DFT results

NaNd(SO4)2 in P-1
functional: r2SCAN
shortest S–O bond length: 1.47 angstrom
shortest Na–O bond length: 2.39 angstrom
shortest Nd–O bond length: 2.40 angstrom

Ba7SrAu3 in Cm
functional: r²SCAN+rVV10
shortest Sr–Au bond length: 3.15 angstrom
shortest Ba–Au bond length: 3.22 angstrom

Ba3Cu3Sc4O12 in I4/mcm
functional: r2SCAN
shortest Cu–O bond length: 1.94 angstrom
shortest Sc–O bond length: 2.04 angstrom
shortest Ba–O bond length: 2.68 angstrom

RuPtIn2 in P4/mmm
functional: r2SCAN
shortest Pt–In bond length: 2.81 angstrom
shortest Ru–In bond length: 2.81 angstrom

NiRh5Ga4 in P4/mmm
functional: r2SCAN
shortest Rh–Ga bond length: 2.54 angstrom
shortest Ni–Rh bond length: 2.57 angstrom

Rb2YBiO4 in P2/m
functional: r2SCAN
shortest Y–O bond length: 2.31 angstrom
shortest Bi–O bond length: 2.42 angstrom
shortest Rb–O bond length: 2.87 angstrom

AgInGeS4 in I-4
functional: r²SCAN+rVV10
shortest Ge–S bond length: 2.22 angstrom
shortest In–S bond length: 2.48 angstrom
shortest Ag–S bond length: 2.53 angstrom

ZnAu2O4 in I41/a
functional: r2SCAN
shortest Au–O bond length: 2.01 angstrom
shortest Zn–O bond length: 2.08 angstrom